PbOHCl (space group Pnma, No. 62) was studied in DFT-r2SCAN, where its Cl quadrupolar coupling constant C<sub>Q</sub> (absolute value) equals 4.56 MHz and its Cl NQR frequency ν<sub>NQR</sub> (highest line) equals 2.35 MHz.
Within DFT-r2SCAN, CuSbF<sub>6</sub> (space group P-31c, No. 163) is found to have a Sb quadrupolar coupling constant C<sub>Q</sub> (absolute value) of 13.8 MHz, a Sb NQR frequency ν<sub>NQR</sub> (highest line) of 4.14 MHz, an EFG V<sub>zz</sub> (F) of 16.8 ×10²¹ V/m² and an asymmetry parameter η of the F EFG tensor of 0.10.
Within r2SCAN+U, Pu<sub>2</sub>MnLiO<sub>8</sub> (space group Cmmm, No. 65) is found to have a Mn quadrupolar coupling constant C<sub>Q</sub> (absolute value) of 11.5 MHz and a Mn NQR frequency ν<sub>NQR</sub> (highest line) of 3.42 MHz.
NiY<sub>3</sub>N (space group Cmcm, No. 63) was studied in DFT-r2SCAN, where its N quadrupolar coupling constant C<sub>Q</sub> (absolute value) equals 0.285 MHz and its N NQR frequency ν<sub>NQR</sub> (highest line) equals 0.240 MHz.
Hf4Ni7Ge6 (space group Im-3m) was studied in DFT-r2SCAN, where its Ge quadrupolar coupling constant C<sub>Q</sub> (absolute value) equals 34.6 MHz and its Ge NQR frequency ν<sub>NQR</sub> (highest line) equals 5.77 MHz.
Within r2SCAN+rVV10, BiGdO<sub>2</sub>I<sub>2</sub> (space group P4mm, No. 99) is found to have a Bi quadrupolar coupling constant C<sub>Q</sub> (absolute value) of 86.0 MHz, a Bi NQR frequency ν<sub>NQR</sub> (highest line) of 14.3 MHz, an EFG V<sub>zz</sub> (O) of 3.93 ×10²¹ V/m², an asymmetry parameter η of the O EFG tensor of 0.96, an O quadrupolar coupling constant C<sub>Q</sub> (absolute value) of 2.43 MHz and an O NQR frequency ν<sub>NQR</sub> (highest line) of 0.647 MHz.
Tl2CuNbS4 (space group Fddd) was studied in r2SCAN+rVV10, where its S quadrupolar coupling constant C<sub>Q</sub> (absolute value) equals 7.69 MHz and its S NQR frequency ν<sub>NQR</sub> (highest line) equals 3.88 MHz.
ZrBrCl<sub>2</sub> (space group Amm2, No. 38) was studied in r2SCAN+rVV10, where its Br quadrupolar coupling constant C<sub>Q</sub> (absolute value) equals 64.6 MHz and its Br NQR frequency ν<sub>NQR</sub> (highest line) equals 35.6 MHz.
Within DFT-r2SCAN, In<sub>2</sub>Ni<sub>4</sub>Ca (space group I4/mcm, No. 140) is found to have a Ni quadrupolar coupling constant C<sub>Q</sub> (absolute value) of 5.75 MHz, a Ni NQR frequency ν<sub>NQR</sub> (highest line) of 3.02 MHz, an EFG V<sub>zz</sub> (In) of 12.5 ×10²¹ V/m², an asymmetry parameter η of the In EFG tensor of 0.24, an In quadrupolar coupling constant C<sub>Q</sub> (absolute value) of 233 MHz and an In NQR frequency ν<sub>NQR</sub> (highest line) of 38.7 MHz.
HfMgLi<sub>2</sub>Se<sub>4</sub> (space group P2/m, No. 10) was studied in DFT-r2SCAN, where its Hf quadrupolar coupling constant C<sub>Q</sub> (absolute value) equals 935 MHz and its Hf NQR frequency ν<sub>NQR</sub> (highest line) equals 200 MHz.
Pt<sub>3</sub>NiSc<sub>2</sub> (space group Cmmm, No. 65) was studied in DFT-r2SCAN, where its Ni quadrupolar coupling constant C<sub>Q</sub> (absolute value) equals 5.20 MHz and its Ni NQR frequency ν<sub>NQR</sub> (highest line) equals 2.82 MHz.
Within r2SCAN+U, ordered Sr<sub>0.5</sub>Ca<sub>0.5</sub>VO<sub>3</sub> (space group Pmc2<sub>1</sub>, No. 26) is found to have a Ca quadrupolar coupling constant C<sub>Q</sub> (absolute value) of 1.58 MHz, a Ca NQR frequency ν<sub>NQR</sub> (highest line) of 0.333 MHz, an EFG V<sub>zz</sub> (V) of -3.38 ×10²¹ V/m², an asymmetry parameter η of the V EFG tensor of 0.94, a V quadrupolar coupling constant C<sub>Q</sub> (absolute value) of 4.25 MHz and a V NQR frequency ν<sub>NQR</sub> (highest line) of 0.825 MHz.
GaOF (space group P2<sub>1</sub>/c, No. 14) was studied in DFT-r2SCAN, where its O quadrupolar coupling constant C<sub>Q</sub> (absolute value) equals 5.74 MHz, its O NQR frequency ν<sub>NQR</sub> (highest line) equals 1.65 MHz, its EFG V<sub>zz</sub> (F) equals 13.8 ×10²¹ V/m² and its asymmetry parameter η of the F EFG tensor equals 0.33.
Within DFT-r2SCAN, ScAuS<sub>2</sub> (space group R-3m, No. 166) is found to have a S quadrupolar coupling constant C<sub>Q</sub> (absolute value) of 12.0 MHz and a S NQR frequency ν<sub>NQR</sub> (highest line) of 5.99 MHz.
Within DFT-r2SCAN, Ga<sub>2</sub>Ag<sub>6</sub>Ca (space group P4/mmm, No. 123) is found to have a Ga quadrupolar coupling constant C<sub>Q</sub> (absolute value) of 7.72 MHz and a Ga NQR frequency ν<sub>NQR</sub> (highest line) of 3.86 MHz.
InCaLiN<sub>2</sub> (space group P2<sub>1</sub>/c, No. 14) was studied in DFT-r2SCAN, where its Ca quadrupolar coupling constant C<sub>Q</sub> (absolute value) equals 1.57 MHz, its Ca NQR frequency ν<sub>NQR</sub> (highest line) equals 0.321 MHz, its EFG V<sub>zz</sub> (In) equals 6.92 ×10²¹ V/m², its asymmetry parameter η of the In EFG tensor equals 0.53, its In quadrupolar coupling constant C<sub>Q</sub> (absolute value) equals 129 MHz and its In NQR frequency ν<sub>NQR</sub> (highest line) equals 21.0 MHz.